| formula | symmetry | system | theory | adsorption energy ΔE_O calculated with the BEEF-vdW functional [eV] | adsorption energy ΔE_C calculated with the BEEF-vdW functional [eV] | BEEF-vdW adsorption energy difference (C minus O) [eV] |
|---|---|---|---|---|---|---|
| TaNi$_2$Pd | P2$_1$/m, monoclinic | (001) face | BEEF-vdW, on RPBE's structures | -0.98 | 3.10 | 4.07 |